First-principles data

wurtz-stannite copper cadmium tin sulfide, antisite copper on the cadmium sublattice, Δμ at the growth limit of lowest defect ΔHf; r2SCAN with HSE06 band edges; formation energy with Fermi level at valence band top (charge 0) 0.82 eV; formation energy with Fermi level at valence band top (charge -1) 0.93 eV
monoclinic ZnAg2SiS4 (Pc), aluminum-for-silicon substitution, Δμ at the growth limit of lowest defect ΔHf; r2SCAN with HSE06 band edges (remark: further charges may be stable); formation energy with Fermi level at valence band top (charge +2) 1.65 eV; formation energy with Fermi level at valence band top (charge +1) 1.19 eV; formation energy with Fermi level at valence band top (charge 0) 1.37 eV; formation energy with Fermi level at valence band top (charge -1) 1.50 eV
alpha-quartz silica, hydrogen-for-oxygen substitution, Δμ at the growth limit of lowest defect ΔHf; r2SCAN with HSE06 band edges; formation energy with Fermi level at valence band top (charge +1) -1.62 eV; formation energy with Fermi level at valence band top (charge 0) 3.36 eV; formation energy with Fermi level at valence band top (charge -1) 8.64 eV
monoclinic MgSrB2O5 (P2_1/c), oxygen-site vacancy, Wyckoff site 4e at 0.15, 0.62, 0.87, growth conditions giving the lowest defect formation energy; r2SCAN with HSE06 band edges; formation energy with Fermi level at valence band top (charge +2) -4.55 eV; formation energy with Fermi level at valence band top (charge +1) -1.05 eV; formation energy with Fermi level at valence band top (charge 0) 2.18 eV; formation energy with Fermi level at valence band top (charge -1) 8.29 eV; formation energy with Fermi level at valence band top (charge -2) 14.60 eV